Computed values

TaMnAl in #74 was studied in r2SCAN, where its Ta 5d orbital occupancy per atom equals 4.1, its DOS-weighted average of E − EF over occupied Ta 5d states equals -1.91 eV, its Mn 3d orbital occupancy per atom equals 5.7, its DOS-weighted average of E − EF over occupied Mn 3d states equals -2.87 eV, its Al 3p orbital occupancy per atom equals 2.5 and its DOS-weighted average of E − EF over occupied Al 3p states equals -3.54 eV.

Within r2SCAN, Ca2CeHfAs4 in #10 is found to have an As 4p orbital occupancy per atom of 4.2 and a band center ε_4p − E_VBM of occupied As states of -1.91 eV.

Ag2Hg7P8Br6 in C2/m was studied in r2SCAN, where its Ag 4d orbital occupancy per atom equals 9.9, its band center ε_4d − E_VBM of occupied Ag states equals -3.19 eV, its Hg 5d orbital occupancy per atom equals 9.9, its band center ε_5d − E_VBM of occupied Hg states equals -6.97 eV, its P 3p orbital occupancy per atom equals 3.6 and its Br 4p orbital occupancy per atom equals 5.7.

Within r2SCAN, Ag3AuZn6 in #11 is found to have an Ag 4d orbital occupancy per atom of 9.9, a DOS-weighted average of E − EF over occupied Ag 4d states of -5.43 eV, an Au 5d orbital occupancy per atom of 9.8, a DOS-weighted average of E − EF over occupied Au 5d states of -5.16 eV, a Zn 3d orbital occupancy per atom of 10 and a DOS-weighted average of E − EF over occupied Zn 3d states of -7.84 eV.

Within r2SCAN+rVV10, CsCaInCl6 in #149 is found to have a Cs 5p orbital occupancy per atom of 6.0, a band center ε_5p − E_VBM of occupied Cs states of -5.48 eV, an In 5s orbital occupancy per atom of 0.8, a band center ε_5s − E_VBM of occupied In states of -5.48 eV, an In 5p orbital occupancy per atom of 1.4 and a Cl 3p orbital occupancy per atom of 5.6.

Within r2SCAN, ScHfZr4Si4 in P4/m is found to have a Si 3p orbital occupancy per atom of 3.0 and a DOS-weighted average of E − EF over occupied Si 3p states of -2.98 eV.

Within r2SCAN+rVV10, Pb3HgO3 in #148 is found to have an O 2p orbital occupancy per atom of 4.9 and a band center ε_2p − E_VBM of occupied O states of -2.30 eV.

KLiSrBr4 in #11 was studied in r2SCAN+rVV10, where its K 3p orbital occupancy per atom equals 6.0, its band center ε_3p − E_VBM of occupied K states equals -12.09 eV, its Br 4p orbital occupancy per atom equals 5.8 and its band center ε_4p − E_VBM of occupied Br states equals -1.26 eV.

Within r2SCAN, Li2PaTaO6 in #14 is found to have an O 2p orbital occupancy per atom of 4.8 and a band center ε_2p − E_VBM of occupied O states of -1.96 eV.

Within r2SCAN, CaYSc2 in #99 is found to have an Y 4d orbital occupancy per atom of 2.2, a DOS-weighted average of E − EF over occupied Y 4d states of -1.08 eV, a Sc 3d orbital occupancy per atom of 1.8 and a DOS-weighted average of E − EF over occupied Sc 3d states of -0.96 eV.

Mg2Zn17 in #166 was studied in r2SCAN, where its Zn 3d orbital occupancy per atom equals 10 and its DOS-weighted average of E − EF over occupied Zn 3d states equals -8.01 eV.

Within r2SCAN, Pd8Ga2Te in #12 is found to have a Pd 4d orbital occupancy per atom of 9.3, a DOS-weighted average of E − EF over occupied Pd 4d states of -2.81 eV, a Ga 4s orbital occupancy per atom of 1.2, a DOS-weighted average of E − EF over occupied Ga 4s states of -7.18 eV, a Ga 4p orbital occupancy per atom of 2.0 and a DOS-weighted average of E − EF over occupied Ga 4p states of -3.81 eV.

Li4Au5 in #139 was studied in r2SCAN, where its Au 5d orbital occupancy per atom equals 9.8 and its DOS-weighted average of E − EF over occupied Au 5d states equals -4.59 eV.

Within r2SCAN, Zr2CuAg in #99 is found to have a Zr 4d orbital occupancy per atom of 3.1, a DOS-weighted average of E − EF over occupied Zr 4d states of -1.66 eV, a Cu 3d orbital occupancy per atom of 9.7, a DOS-weighted average of E − EF over occupied Cu 3d states of -3.23 eV, an Ag 4d orbital occupancy per atom of 9.7 and a DOS-weighted average of E − EF over occupied Ag 4d states of -5.59 eV.

BiTeAt in #156 was studied in r2SCAN+rVV10, where its Bi 6s orbital occupancy per atom equals 2.0, its band center ε_6s − E_VBM of occupied Bi states equals -10.54 eV, its Bi 6p orbital occupancy per atom equals 2.6, its Te 5s orbital occupancy per atom equals 1.9, its band center ε_5s − E_VBM of occupied Te states equals -10.42 eV and its Te 5p orbital occupancy per atom equals 4.3.

Ba3MoO6 in #14 was studied in r2SCAN, where its Ba 5p orbital occupancy per atom equals 5.9, its band center ε_5p − E_VBM of occupied Ba states equals -10.72 eV, its Mo 4d orbital occupancy per atom equals 3.4, its band center ε_4d − E_VBM of occupied Mo states equals -3.71 eV, its O 2p orbital occupancy per atom equals 5.1 and its band center ε_2p − E_VBM of occupied O states equals -1.65 eV.

Within r2SCAN, Sr2PH in #14 is found to have a P 3p orbital occupancy per atom of 5.0, a band center ε_3p − E_VBM of occupied P states of -0.79 eV, a H 1s orbital occupancy per atom of 1.6 and a band center ε_1s − E_VBM of occupied H states of -2.96 eV.

Y3Rh2Pd in P4/mmm was studied in r2SCAN, where its Y 4d orbital occupancy per atom equals 2.0, its DOS-weighted average of E − EF over occupied Y 4d states equals -2.57 eV, its Rh 4d orbital occupancy per atom equals 8.4, its DOS-weighted average of E − EF over occupied Rh 4d states equals -2.51 eV, its Pd 4d orbital occupancy per atom equals 9.3 and its DOS-weighted average of E − EF over occupied Pd 4d states equals -3.54 eV.

C30H24Cl2CuN4O2 in #2 was studied in r2SCAN+rVV10, where its N 2p orbital occupancy per atom equals 3.3, its band center ε_2p − E_VBM of occupied N states equals -5.91 eV, its H 1s orbital occupancy per atom equals 0.7, its band center ε_1s − E_VBM of occupied H states equals -6.07 eV, its Cu 3d orbital occupancy per atom equals 9.3 and its band center ε_3d − E_VBM of occupied Cu states equals -2.25 eV.

SrTiPt in #129 was studied in r2SCAN, where its Ti 3d orbital occupancy per atom equals 3.0, its DOS-weighted average of E − EF over occupied Ti 3d states equals -1.99 eV, its Pt 5d orbital occupancy per atom equals 9.0 and its DOS-weighted average of E − EF over occupied Pt 5d states equals -3.96 eV.

Within r2SCAN, ScHf4S8 in #166 is found to have a Sc 3d orbital occupancy per atom of 1.8, a Hf 5d orbital occupancy per atom of 2.8, a S 3p orbital occupancy per atom of 4.6 and a DOS-weighted average of E − EF over occupied S 3p states of -4.51 eV.

Within r2SCAN, SmCoGa4 in #63 is found to have a Ga 4p orbital occupancy per atom of 2.0 and a DOS-weighted average of E − EF over occupied Ga 4p states of -3.45 eV.

Within r2SCAN, La5AuIn4 in #123 is found to have a La 5d orbital occupancy per atom of 2.2, a DOS-weighted average of E − EF over occupied La 5d states of -1.85 eV, a La 4f orbital occupancy per atom of 0.1, a DOS-weighted average of E − EF over occupied La 4f states of -1.20 eV, an Au 5d orbital occupancy per atom of 9.6 and a DOS-weighted average of E − EF over occupied Au 5d states of -4.85 eV.

Within r2SCAN+rVV10, Ba2GaSbAs in P21/m is found to have a Ba 5p orbital occupancy per atom of 6.0, a DOS-weighted average of E − EF over occupied Ba 5p states of -13.92 eV, a Ga 4s orbital occupancy per atom of 1.3, a DOS-weighted average of E − EF over occupied Ga 4s states of -6.95 eV, a Ga 4p orbital occupancy per atom of 2.4 and a Sb 5s orbital occupancy per atom of 1.6.